Simulation summary

Within GGA-PBEsol, LiTiPtGa in F$\bar{4}$3m is found to have a cell volume of 223.0 Å³ and a number of formula units Z of 4.
ScB$_{3}$N$_{4}$ in P$\bar{6}$m2 was studied in rev-vdW-DF2, where its conventional cell volume (8 atoms) equals 86.67 Å³.
Sc$_{4}$NO$_{3}$ in Pm$\bar{3}$m was studied in GGA-PBEsol, where its volume of the conventional unit cell equals 86.50 Å³ and its number of formula units Z equals 1.
Cd$_{3}$HgSeTe$_{3}$ in R3m was studied in GGA-PBEsol, where its unit cell volume (hexagonal axes, 24 atoms) equals 785.5 Å³ and its volume per atom equals 32.73 Å³.
Sr$_{2}$Cu$_{6}$P$_{5}$ in I4/mmm was studied in r2SCAN meta-GGA, where its unit cell volume equals 410.8 Å³ and its number of atoms in the cell equals 26.
Within HSE06 hybrid DFT, NaRbSeO$_{4}$ in I$\bar{4}$ is found to have a unit cell volume (Z = 2) of 310.5 Å³.
Within SevenNet-l3i5 (machine-learned potential), MoNi$_{7}$ in P$\bar{6}$m2 is found to have a unit cell volume of 90.26 Å³ and a number of formula units Z of 1.
Gd2Co2Zn in Immm was studied in r2SCAN meta-GGA, where its conventional cell volume (10 atoms) equals 187.5 Å³.
Within r2SCAN+U, CsCo$_{3}$O$_{6}$ in P$\bar{3}$1m is found to have a volume of the unit cell of 144.8 Å³, a number of atoms in the cell of 10 and a volume per atom of 14.48 Å³.
Within PET-OMat-S (machine-learned potential), HfTi$_{3}$ in P6$_{3}$/mmc is found to have a volume of the unit cell of 149.1 Å³, a number of atoms in the cell of 8 and a volume per atom of 18.64 Å³.
Within rev-vdW-DF2, Sc2Ge2Te5 in P-3m1 is found to have a volume of the unit cell of 256.8 Å³, a number of atoms in the cell of 9 and a volume per atom of 28.54 Å³.
Within GGA-PBEsol, In$_{4}$BNP$_{4}$ in R3m is found to have a cell volume V (hexagonal axes, 30 atoms) of 612.7 Å³ and a volume per atom of 20.42 Å³.
NaFe$_{2}$O$_{3}$ in P$\bar{1}$ was studied in r2SCAN meta-GGA, where its conventional cell volume equals 123.5 Å³, its number of atoms in the cell equals 12 and its volume per atom equals 10.29 Å³.
zircon lutetium vanadate was studied in r2SCANh, where its conventional cell volume (Z = 4) equals 304.8 Å³ and its volume per atom equals 12.70 Å³.
Li3VO4 in Pmn21 was studied in r2SCAN meta-GGA, where its cell volume (Z = 2) equals 167.5 Å³.
VPd in P4/nmm was studied in r2SCAN+D3(BJ)+SOC, where its unit-cell volume (4 atoms) equals 55.53 Å³ and its volume per atom equals 13.88 Å³.
Hf$_{2}$Ru$_{6}$B in Fm$\bar{3}$m was studied in SevenNet-0 (machine-learned potential), where its conventional cell volume equals 528.4 Å³ and its number of formula units Z equals 4.
Within rMS-RPBEl, Ta$_{2}$Co in I4/mcm is found to have a cell volume V of 182.4 Å³ and a number of atoms in the cell of 12.
Ti in P6/mmm was studied in GFN1-xTB (tight binding), where its cell volume V (3 atoms) equals 54.79 Å³.
Within r2SCAN meta-GGA, SrZrO2Se in P4mm is found to have a volume of the conventional unit cell (Z = 1) of 97.88 Å³.
Within GGA-PBEsol, CaSc$_{2}$HfO$_{6}$ in R$\bar{3}$ is found to have a unit-cell volume (hexagonal axes) of 413.5 Å³ and a number of formula units Z of 3.
Within r2SCAN meta-GGA, YZrIn in I4mm is found to have a unit cell volume (6 atoms) of 153.6 Å³ and a volume per atom of 25.60 Å³.
RuPd$_{2}$Al$_{3}$ in P4/mmm was studied in HSE06 hybrid DFT, where its unit cell volume equals 82.64 Å³ and its number of formula units Z equals 1.
ZrAl$_{8}$C$_{7}$ in R$\bar{3}$m was studied in HSE06 hybrid DFT, where its cell volume V (hexagonal axes) equals 556.8 Å³ and its number of atoms in the cell equals 48.